First-principles data

## Hf2SSe5V (Cm, no. 8)
HSE06+D3(BJ) results
remark: another spin order may be lower
magnetic moment: 1.51 μB per formula unit

## In3O6Sn2Ti (C2/m, no. 12)
HSE06 results
remark: another spin order may be lower
magnetic moment: 1.03 μB per formula unit

## half-Heusler BiNiSc (F-43m, no. 216)
r2SCAN+rVV10 results
magnetic moment: 0.00 μB per formula unit

## MnV4W (F-43m, no. 216)
PBEsol results
remark: another spin order may be lower
magnetic moment: 1.69 μB per formula unit

## CsF5FeTl2 (P4/mbm, no. 127)
r2SCAN results
remark: another spin order may be lower
magnetic moment: 4.00 μB per formula unit

## F12Ni3Rb4Tl (Im-3m, no. 229)
r2SCAN+U results
magnetic moment: 0.00 μB per formula unit

## Ca2LuO6Ru (C2/m, no. 12)
HSE06 results
remark: other calculations of this phase find no net moment
magnetic moment: 3.0 μB per formula unit

## AlZn3Zr2 (R-3m, no. 166)
PBEsol results
remark: the magnetic order is undecided
magnetic moment: 0.62 μB per formula unit

## CrIrNiPt (Pmmm, no. 47)
PBEsol results
remark: another spin order may be lower
magnetic moment: 1.61 μB per formula unit

## AlAs8Si5 (P-42m, no. 111)
r2SCAN results
magnetic moment: 0.00 μB per formula unit

## C2Cr3Mg2Mo (P6_3/mmc, no. 194)
r2SCAN results
magnetic moment: 0.00 μB per formula unit

## IrO6PoRb (P312, no. 149)
r2SCAN results
magnetic moment: 0.00 μB per formula unit

## Fe8GeNi2 (C2/m, no. 12)
r2SCAN results
magnetic moment: 23.1 μB per formula unit

## FeMn3Ni4 (I4/mmm, no. 139)
PBEsol results
magnetic moment: 15.74 μB per formula unit

## AgKS (Pnma, no. 62)
r2SCAN+rVV10 results
magnetic moment: 0.00 μB per formula unit

## Mg3BN3 (P4/mmm)
HSE06 results
magnetic moment: 0.00 μB per formula unit